First-principles data

With revTPSS, we obtain for NbRuIrCu (Pmmm) a volume of the conventional unit cell of 56.47 Å³ and a number of atoms in the cell of 4.

Calculations on GaScO3 (R3c) with PBEsol yield a volume of the conventional unit cell (hexagonal axes, 30 atoms) of 317.3 Å³.